DFT results

Task: estimate the MACE-MPA-0 (machine-learned potential) result for VFeSb in F-43m.
Answer: cell volume (12 atoms) 194.4 Å³

Q: What does PBEsol give for SiOs in Pm-3m?
A: The cell volume is 25.26 Å³ and the number of formula units Z is 1.

Q: What does r2SCAN give for Cs2Tl3Bi in C2/c?
A: The cell volume (24 atoms) is 1077 Å³.

Q: What does r2SCAN give for BaPt in P63/mmc?
A: The cell volume (4 atoms) is 121.7 Å³.

Q: What does r²SCAN+rVV10 give for CoNbTe2 in Cmce?
A: The cell volume (Z = 8) is 726.4 Å³.

Task: estimate the r²SCAN+D3(BJ) result for monoclinic ReS3SeSn in C2/m.
Answer: cell volume (Z = 4) 502.0 Å³

Task: estimate the MACE-MPA-0 (machine-learned potential) result for V3Fe in Pm-3n.
Answer: cell volume (Z = 2) 96.86 Å³

Task: estimate the r2SCAN result for tetragonal In2Rh in P4/mmm.
Answer: cell volume (3 atoms) 63.33 Å³ and volume per atom 21.11 Å³

Task: estimate the PET-MAD-S 1.6 (machine-learned potential) result for Ge3Sn3P6N2 in P-6.
Answer: cell volume (14 atoms) 323.1 Å³ and volume per atom 23.08 Å³

Task: estimate the rMS-RPBEl result for cubic Ba4STe3 in Pm-3m.
Answer: cell volume 341.8 Å³, number of formula units Z 1 and volume per atom 42.73 Å³

Q: What does LDA give for cubic S2Ti in Pa-3?
A: The cell volume is 204.1 Å³ and the number of atoms in the cell is 12.

Q: What does HSE06 give for triclinic Cs3H6Lu in P-1?
A: The cell volume (Z = 4) is 966.8 Å³.

Task: estimate the mBEEF result for La2ScAg3 in P4/mmm.
Answer: cell volume (6 atoms) 148.8 Å³ and volume per atom 24.80 Å³

Task: estimate the r2SCAN result for monoclinic CrO5V2 in C2/c.
Answer: cell volume 321.6 Å³, number of atoms in the cell 32 and volume per atom 10.05 Å³

Task: estimate the LDA result for stishovite (SiO2) in P42/mnm.
Answer: cell volume 46.14 Å³ and number of formula units Z 2

Q: What does MACE-MPA-0 (machine-learned potential) give for cerussite (CO3Pb)?
A: The cell volume (Z = 4) is 287.2 Å³ and the volume per atom is 14.36 Å³.

Task: estimate the PBE result for rhombohedral CsFLaN in R3m.
Answer: cell volume (hexagonal axes, 12 atoms) 276.8 Å³

Task: estimate the rSCAN result for rhombohedral Bi in R-3m.
Answer: cell volume (hexagonal axes) 220.6 Å³, number of atoms in the cell 6 and volume per atom 36.76 Å³

Q: What does r2SCAN give for tetragonal Cd2CuGaS4 in I-42m?
A: The cell volume (16 atoms) is 349.8 Å³.

Q: What does HSE06 give for monoclinic Co2FeHf3Pt6 in C2/m (remark: doubtful)?
A: The cell volume is 373.3 Å³ and the number of formula units Z is 2.

Task: estimate the r2SCAN result for orthorhombic Cu3O4Pb in Imma.
Answer: cell volume (32 atoms) 391.4 Å³ and volume per atom 12.23 Å³

Task: estimate the MACE-MPA-0 (machine-learned potential) result for orthorhombic IrNi3 in Pmm2.
Answer: cell volume (4 atoms) 47.85 Å³

Task: estimate the r²SCAN+rVV10 result for Ta2W2Cu in I4/mmm.
Answer: cell volume (Z = 2) 157.9 Å³

Task: estimate the PBE result for MoRuN2 in Pnnm.
Answer: cell volume 79.30 Å³, number of formula units Z 2 and volume per atom 9.913 Å³

Q: What does rev-vdW-DF2 give for orthorhombic Se8SnW3 in Imm2?
A: The cell volume is 532.4 Å³ and the number of atoms in the cell is 24.

Q: What does WC give for monoclinic ordered AlGe0.5Si0.5 in Cm?
A: The cell volume is 139.0 Å³ and the number of atoms in the cell is 8.

Task: estimate the r²SCANh result for BGO (Bi4Ge3O12).
Answer: cell volume 1167 Å³, number of formula units Z 4 and volume per atom 15.36 Å³

Q: What does LDA give for Ag in Fm-3m?
A: The cell volume is 64.15 Å³ and the number of atoms in the cell is 4.

Task: estimate the r²SCAN+rVV10 result for hexagonal BaGaOSb in P63mc.
Answer: cell volume (8 atoms) 205.4 Å³

Task: estimate the PBE result for hexagonal Ag2Hg in P63/mmc.
Answer: cell volume (Z = 2) 118.1 Å³

Task: estimate the PBE result for orthorhombic B2ReV in Amm2.
Answer: cell volume 76.24 Å³ and number of atoms in the cell 8

Q: What does PBEsol give for trigonal Al3As3GaP in P3m1?
A: The cell volume (8 atoms) is 177.8 Å³.